Computed values

| crystal | functional | remark | result |
|---|---|---|---|
| C2/c CaGa4O7(20-1) on R-3m aluminum carbide (0001) | r2SCAN+rVV10 | - | ideal work of separation (W_sep) 1.49 J/m²; shortest film–substrate distance 1.86 Å; interface dipole potential 0.0527 eV |
| Fm-3m platinum(111) on P-6m2 tantalum nitride (10-10) | r2SCAN+rVV10 | - | ideal work of separation (W_sep) 2.80 J/m²; shortest film–substrate distance 2.05 Å; contact potential 0.291 eV |
| P6/mmm NdGa2(0001) on P63mc CdSe(10-10) | r2SCAN+rVV10 | this method failed a lab check: work of separation | ideal work of separation (W_sep) 1.93 J/m² |
| Pa-3 palladium diantimonide (100) on P6_3/mmc PtSn(10-11) | r2SCAN+rVV10 | - | ideal work of separation (W_sep) 1.85 J/m²; shortest film–substrate distance 2.71 Å; contact potential -0.24 eV |
| I4/mmm krypton difluoride (112) on Fm-3m sodium fluoride (100) | r2SCAN+rVV10 | - | ideal work of separation (W_sep) 0.144 J/m²; shortest film–substrate distance 2.41 Å; interface dipole potential 0.229 eV |
| Fm-3m potassium oxide (111) on F-43m zinc selenide (110) | r2SCAN+rVV10 | - | ideal work of separation (W_sep) 0.224 J/m²; shortest film–substrate distance 3.27 Å; interface dipole potential -1.40 eV |
| Ta-terminated ε-Fe2N-type ditantalum nitride (10−11) covered by bismuth(0001) | r2SCAN+rVV10 | - | separation work 2.72 J/m²; work of adhesion (limited to the metal's work of cohesion) 0.62 J/m²; contact angle θ 0 °; equilibrium interfacial distance d0 1.30 Å |
| P-42_1c Pd4Se(001) on C2/m yttrium disilicate (110) | r2SCAN+rVV10 | this method failed a lab check: work of separation | ideal work of separation (W_sep) 1.11 J/m² |
| P6_3/mmc niobium diselenide (0001) on P6_3/mmc Ti2AlN(0001) | r2SCAN+rVV10 | - | ideal work of separation (W_sep) 2.98 J/m²; shortest film–substrate distance 2.43 Å; contact potential 0.878 eV |
| Pnma rubidium tetrachlorozincate (001) on Pmn2_1 Te2SO7(010) | r2SCAN+rVV10 | - | ideal work of separation (W_sep) 0.22 J/m²; shortest film–substrate distance 2.80 Å; interface dipole potential 0.07 eV |
| R-3 La4Ti3O12(01-12) on I-42d CaGeN2(101) | r2SCAN+rVV10 | - | ideal work of separation (W_sep) 2.39 J/m²; shortest film–substrate distance 2.07 Å; interface dipole potential -0.32 eV |
| zircon-type hafnium silicate (100) covered by zinc(0001) | r2SCAN+rVV10 | this method failed a lab check: a work of adhesion's change between two substrates | separation work 0.53 J/m²; work of adhesion (limited to the metal's work of cohesion) 0.53 J/m²; contact angle θ 95 ° |
| Mo-terminated A15-type trimolybdenum silicide (110) covered by CuZn(110) | r2SCAN+rVV10 | - | separation work 4.34 J/m²; work of adhesion (limited to the metal's work of cohesion) 3.23 J/m²; contact angle θ 0 °; equilibrium interfacial distance d0 1.68 Å |
| Pnma calcium stannate (100) on R-3c lanthanum aluminate (10-14) | r2SCAN+rVV10 | - | ideal work of separation (W_sep) 3.43 J/m²; shortest film–substrate distance 1.93 Å; interface dipole potential 0.156 eV |
| Fdd2 Sr3As4(110) on P-4m2 InGaAs2(001) [zincblende (100)] | r2SCAN+rVV10 | - | ideal work of separation (W_sep) 0.887 J/m²; shortest film–substrate distance 2.70 Å; interface dipole potential -1.32 eV |
| F-43m indium phosphide (110) on Ia-3 magnesium phosphide (110) | r2SCAN+rVV10 | - | ideal work of separation (W_sep) 1.61 J/m²; shortest film–substrate distance 2.49 Å; interface dipole potential 0.667 eV |
| I4/mmm tungsten disilicide (001) on Fm-3m aluminum(100) | r2SCAN+rVV10 | - | ideal work of separation (W_sep) 2.58 J/m²; shortest film–substrate distance 2.42 Å; contact potential 0.267 eV |
| P-3m1 platinum disulfide (0001) on P4_2/mnm titanium dioxide (100) | r2SCAN+rVV10 | - | ideal work of separation (W_sep) 0.280 J/m²; shortest film–substrate distance 3.04 Å; interface dipole potential -0.0703 eV |
| Pn-3m Cu2O(110) on Pnma K2SO4(010) | r2SCAN+rVV10 | - | ideal work of separation (W_sep) 0.675 J/m²; shortest film–substrate distance 1.90 Å; interface dipole potential 1.61 eV |
| P4_2/nmc Nb4O5(100) on Fm-3m gold(110) | r2SCAN+rVV10 | - | ideal work of separation (W_sep) 2.92 J/m²; shortest film–substrate distance 2.62 Å; contact potential -0.864 eV |
| P-4m2 AlGaAs2(112) [zincblende (110)] on P6_3mc gallium nitride (11-20) | r2SCAN+rVV10 | - | ideal work of separation (W_sep) 1.36 J/m²; shortest film–substrate distance 1.89 Å; interface dipole potential 0.0843 eV |
| Pt(111) on LiNbO3(11−20) (lithium niobate structure) | r2SCAN+rVV10 | this method failed a lab check: a work of adhesion's change between two substrates | separation work 1.23 J/m²; work of adhesion (limited to the metal's work of cohesion) 1.23 J/m²; contact angle θ 114 ° |
| R-3m NaTmS2(10-14) on I4_1/a SrZnF4(001) | r2SCAN+rVV10 | - | ideal work of separation (W_sep) 1.12 J/m²; shortest film–substrate distance 2.13 Å; interface dipole potential -0.562 eV |
| Fm-3m lanthanum nitride (100) on I4_1/amd titanium dioxide (112) | r2SCAN+rVV10 | - | ideal work of separation (W_sep) 1.09 J/m²; shortest film–substrate distance 2.52 Å; interface dipole potential -2.13 eV |